First-principles data

Crystal	Space group	Theory	Result
HfPd2Au intermetallic	P4/mmm, tetragonal	r²SCAN	Pd NQCC (absolute value) 103 MHz; position of the highest-frequency peak in the palladium NQR spectrum 30.8 MHz
cesium mercury zinc chloride (Cs2HgZn2Cl6)	P-1, triclinic	r²SCAN+rVV10	Zn NQCC (absolute value) 16.6 MHz; position of the highest-frequency peak in the zinc NQR spectrum 4.55 MHz
PdS2Se4Ta2	C2/m, monoclinic	r²SCAN+rVV10	S NQCC (absolute value) 3.06 MHz; position of the highest-frequency peak in the sulfur NQR spectrum 1.70 MHz
La2Ag3In4Al intermetallic	P-4m2, tetragonal	r²SCAN	Al NQCC (absolute value) 4.80 MHz; position of the highest-frequency peak in the aluminum NQR spectrum 1.44 MHz
lithium strontium iron oxide (LiSr3FeO6)	R-3c, rhombohedral	r²SCAN+U	O NQCC (absolute value) 6.46 MHz; position of the highest-frequency peak in the oxygen NQR spectrum 1.94 MHz
Sr2Pt4Sn3Bi intermetallic	P-4m2, tetragonal	r²SCAN	Bi NQCC (absolute value) 344 MHz; position of the highest-frequency peak in the bismuth NQR spectrum 57.4 MHz
ScAu2Zn2Ga intermetallic	P-3m1, trigonal	r²SCAN	Zn NQCC (absolute value) 16.1 MHz; position of the highest-frequency peak in the zinc NQR spectrum 4.84 MHz; gallium electric field gradient (V_zz) -9.39 ×10²¹ V/m²; quadrupole asymmetry parameter for gallium 0.00; Ga NQCC (absolute value) 38.8 MHz; position of the highest-frequency peak in the gallium NQR spectrum 19.4 MHz
Cl6Ga2I2Mn	C2/m, monoclinic	r²SCAN+U+rVV10	Ga NQCC (absolute value) 20.2 MHz; position of the highest-frequency peak in the gallium NQR spectrum 10.4 MHz; iodine electric field gradient (V_zz) 74.6 ×10²¹ V/m²; quadrupole asymmetry parameter for iodine 0.05; I NQCC (absolute value) 1240 MHz; position of the highest-frequency peak in the iodine NQR spectrum 372 MHz